Simulation summary

Task: estimate the r²SCAN+rVV10, for its lowest face result for InMo2O4 in P-1.
Answer: surface energy 0.20 J/m² and surface ionisation energy of the face 4.69 eV